[DFT (r2SCAN)] NaPd2Te3 (R-3m): density = 6.12 g/cm³, energy above competing phases = 34 meV/atom, cohesive energy = 3.20 eV/atom, states at Fermi level = 0.05 per eV per atom
[DFT (r2SCAN)] ErNiSi3 (Cmmm): density = 6.47 g/cm³, energy above competing phases = -16 meV/atom, states at Fermi level = 0.24 per eV per atom
[DFT (r2SCAN)] Mg6Se5S (C2/m): density = 3.98 g/cm³, energy above competing phases = 18 meV/atom, cohesive energy = 3.65 eV/atom
[DFT (r2SCAN)] LuNb3O6 (R-3): density = 6.33 g/cm³, energy above competing phases = 116 meV/atom, cohesive energy = 6.89 eV/atom